First-principles data

crystal; space group; system; theory; result
La3Bi2S; Immm; -; GGA-PBEsol; average volume per atom 31.6 Å³/atom
VCo5Ga6; Immm; +1% biaxial strain in the (010) plane; r²SCAN; magnetic moment 0.38 μB per atom
TlNdSe₂; R3̄m, no. 166; -; r2SCAN + SOC; intrinsic carrier concentration at 900 K 1.9e+16 cm^-3
La₂AlSi; Pmc2₁, no. 26; (010) face, 12.1 Å thick film; r2SCAN+rVV10+SOC; E_surf 1.28 J m-2
ordered Hf₁.₅Zr₁.₅In; Pmmm, no. 47; -; r²SCAN; average volume per atom 21.9 Å³/atom
Ba₄BiP₂; I4̄2d, no. 122; -; r2SCAN+rVV10; "distance between the nearest barium and phosphorus atoms 3.22 Å; distance between the nearest barium and bismuth atoms 3.44 Å"
BaPdSnBi; Cmcm, no. 63; -; r2SCAN+rVV10; "mean Bader atomic volume of barium 28.3 Å3; mean Bader atomic volume of palladium 24.0 Å3; mean Bader atomic volume of tin 25.0 Å3; mean Bader atomic volume of bismuth 38.6 Å3"
Fr2USe3; Cmcm; -; r2SCAN+rVV10; "electron effective mass for density of states calculations 10 m₀; N_C (300 K) 8.2e+20 cm^-3; gap to the next-higher conduction band in the same spin channel 0.06 eV; density of states effective mass of holes 22 m₀; effective density of states at the valence band edge at 300 K 2.7e+21 cm^-3; spacing between the uppermost valence band and the next one of like spin 0.18 eV"
In₂NpSbO₈; Cmmm, no. 65; -; r²SCAN; "average In Bader charge 2.04 e; average Np Bader charge 2.73 e; average Sb Bader charge 3.08 e; average O Bader charge -1.24 e"
BaMgZnS3; Cmcm; -; r²SCAN; calculated band gap E_g 2.61 eV
MgRuO₄; P2/c, no. 13; for T = 300 K; r²SCAN; "phonon thermal conductivity along the a axis 6.5 W/m·K; LTC along the b-axis 5.6 W/m·K; κ_L along c 13 W/m·K"
Sr2Ni3GaGe4; P-4m2; -; r²SCAN; "shear elastic modulus 43.6 GPa; modulus of elasticity in tension 112 GPa; transverse contraction ratio 0.29; density ρ 6.62 g/cm³; bulk modulus under hydrostatic loading 89.5 GPa; universal anisotropy index A^U 0.20"
Ca₄Pt₃Ge; Pmm2, no. 25; -; r²SCAN; calculated band gap E_g 0.00 eV
BaHfGe2O7; C2; at 600 K; r²SCAN; "lattice thermal conductivity 2.2 W/m·K; phonon thermal conductivity of the isotopically pure crystal 2.2 W/m·K; lattice thermal conductivity at a crystallite size of 100 nm 1.9 W/m·K; phonon thermal diffusivity 0.83 mm²/s; C_V/V 2.64 MJ/(m³ K); heat-capacity-weighted relative anharmonic linewidth (% of phonon frequency) 4.2"
Zn3MnCr8Se16; R3m; -; r²SCAN; calculated band gap E_g 0.79 eV
In8IrO8; Fm-3m; -; r²SCAN; "distance between the nearest indium and oxygen atoms 2.07 Å; distance between the nearest indium and iridium atoms 2.62 Å"